According to r2SCAN, Y-211 (Y-211) has a unit-cell volume (Z = 4) of 492.5 Å³.
At the r2SCAN level, Sr5Bi3O (space group I4/mcm) shows a unit-cell volume of 1214 Å³ and a number of formula units Z of 4.
According to revTPSS, Li2ZrTeO6 (space group R3) has a unit-cell volume (hexagonal axes) of 323.9 Å³, a number of formula units Z of 3 and a volume per atom of 10.80 Å³.
According to r2SCAN, LaCu5Au7 (space group Imm2) has a unit-cell volume (26 atoms) of 430.3 Å³.
According to PBEsol, MgY2Ag (space group Fm-3m) has a unit-cell volume of 393.0 Å³ and a number of atoms in the cell of 16.
According to PET-OMat-S (machine-learned potential), CoIrF6 (space group R-3) has a unit-cell volume (hexagonal axes, 24 atoms) of 320.1 Å³.
At the r2SCAN+rVV10 level, BaCdGeTe4 (space group Ama2) shows a unit-cell volume (Z = 4) of 1022 Å³.
At the r2SCAN level, ScMg2Pd (space group Cmcm) shows a unit-cell volume of 322.4 Å³, a number of formula units Z of 4 and a volume per atom of 20.15 Å³.
According to HSE06, Cu7B6S6 (space group R-3) has a unit-cell volume (hexagonal axes) of 1669 Å³, a number of atoms in the cell of 114 and a volume per atom of 14.64 Å³.
At the PBEsol level, NbTe (niobium monotelluride) (space group P63/mmc) shows a unit-cell volume of 91.32 Å³, a number of formula units Z of 2 and a volume per atom of 22.83 Å³.
At the r2SCAN level, InZrF5 (space group Cmce) shows a unit-cell volume (56 atoms) of 845.6 Å³.
According to r2SCAN+rVV10, LaFeCoB2 (space group I-4m2) has a unit-cell volume of 132.7 Å³, a number of atoms in the cell of 10 and a volume per atom of 13.27 Å³.